Computed values

With r2SCAN+rVV10 with the gap of HSE06, with independent particles, we obtain for Mn$_2$Sr$_2$Sb$_2$O (P6$_3$/mmc) an extinction coefficient κ of the film at a wavelength of 365 nm of 1.92 and a refractive index n of the film at 365 nm of 2.78. With r2SCAN+rVV10 with the gap of HSE06, with independent particles, we obtain for Bi2MgSnO6 (R3) an extinction coefficient κ of the film at a wavelength of 365 nm of 0.00 and a refractive index n of the film at 365 nm of 2.51.